Simulation summary

h-yttrium manganite (space group P6_3cm), T = 600 K; r2SCAN+U; lattice thermal conductivity within one 100 nm grain (a) 3.2 W/(m K); lattice thermal conductivity within one 100 nm grain (b) 3.2 W/(m K); lattice thermal conductivity within one 100 nm grain (c) 4.6 W/(m K)
CrMoS4 (space group P-6m2), at 600 K; r2SCAN+rVV10; lattice thermal conductivity within one 100 nm grain (a) 23 W/(m K); lattice thermal conductivity within one 100 nm grain (b) 23 W/(m K); lattice thermal conductivity within one 100 nm grain (c) 0.49 W/(m K)
SnGe3S4 (space group Pm), at 300 K; r2SCAN+rVV10; lattice thermal conductivity within one 100 nm grain (a) 1.7 W/(m K); lattice thermal conductivity within one 100 nm grain (b) 5.5 W/(m K); lattice thermal conductivity within one 100 nm grain (c) 0.83 W/(m K)
Sr2SiTe2S2 (space group P2_1/m), T = 300 K; r2SCAN+rVV10; lattice thermal conductivity within one 100 nm grain (a) 0.77 W/(m K); lattice thermal conductivity within one 100 nm grain (b) 0.97 W/(m K); lattice thermal conductivity within one 100 nm grain (c) 0.80 W/(m K)
AgCuHgSiS4 (space group I-4), at 300 K; DFT (r2SCAN); lattice thermal conductivity within one 100 nm grain (a) 0.72 W/(m K); lattice thermal conductivity within one 100 nm grain (b) 0.72 W/(m K); lattice thermal conductivity within one 100 nm grain (c) 0.43 W/(m K)
potassium tetrafluoroargentate(II) (space group P2_1/c), T = 300 K; DFT (r2SCAN); lattice thermal conductivity within one 100 nm grain (a) 1.2 W/(m K); lattice thermal conductivity within one 100 nm grain (b) 1.1 W/(m K); lattice thermal conductivity within one 100 nm grain (c) 1.1 W/(m K)
Mn2Ti3O8 (space group C2/m), T = 300 K; r2SCAN+U; lattice thermal conductivity within one 100 nm grain (a) 2.8 W/(m K); lattice thermal conductivity within one 100 nm grain (b) 3.4 W/(m K); lattice thermal conductivity within one 100 nm grain (c) 3.6 W/(m K)
terbium oxychloride (space group P4/nmm), T = 300 K; DFT (r2SCAN); lattice thermal conductivity within one 100 nm grain (a) 6.2 W/(m K); lattice thermal conductivity within one 100 nm grain (b) 6.2 W/(m K); lattice thermal conductivity within one 100 nm grain (c) 1.2 W/(m K)